PET-OMat-S+D3(BJ) (machine-learned potential) run on ordered In₀.₂₅Ga₀.₇₅Se in P3m1, No. 156 finished: volume of the unit cell (8 atoms) = 205.3 Å³
PET-MAD-S 1.6 (machine-learned potential) run on K₂CuBiF₆ in P4/mmm, No. 123 finished: volume of the unit cell (10 atoms) = 178.6 Å³
r²SCAN run on CuAl₂PS₂ in I-4m2, No. 119 finished: volume of the unit cell = 228.4 Å³, number of formula units Z = 2, volume per atom = 19.03 Å³
r2SCAN+rVV10 run on Cs₂HgUCl₆ in P2₁/m, No. 11 finished: volume of the unit cell = 712.4 Å³, number of formula units Z = 2